When fergusonite NbO4Y is calculated with DFT (r2SCAN), the cell volume V is 295.4 Å³ and the number of atoms in the cell is 24. When AsGa4In3P6 in R3m is calculated with MACE-MPA-0+D3(BJ) (machine-learned potential), the unit cell volume (hexagonal axes) is 967.3 Å³ and the number of formula units Z is 3. We ran DFT (r2SCAN) on Cs2ZnO2 in Ibam and found that its cell volume V (Z = 4) is 453.2 Å³. We ran DFT (LDA) on AsGa2P in P-4m2 and found that its conventional cell volume is 167.4 Å³ and its number of atoms in the cell is 8. We ran r2SCAN+D3(BJ) on BGaTi in P-6m2 and found that its unit cell volume is 35.88 Å³ and its number of formula units Z is 1. When Ag3RhSr4 in R-3m is calculated with vdW-DF-C09, the cell volume (hexagonal axes) is 631.2 Å³ and the number of atoms in the cell is 24. When HfZrLi2 in P4mm is calculated with hybrid DFT (HSE06), the volume of the conventional unit cell is 86.77 Å³, the number of atoms in the cell is 4 and the volume per atom is 21.69 Å³. We ran DFT (PBEsol) on CsZn2 in Imma and found that its volume of the unit cell is 431.2 Å³ and its number of formula units Z is 4.